First-principles data

Formula	Symmetry	Functional	Layer electron affinity [eV]	Layer thickness between outermost nuclei [Å]	Layer spacing in the crystal [Å]	Shortest contact between layers [Å]
CaZn2Cl6	No. 12	r²SCAN+rVV10	3.14	7.74	9.92	3.62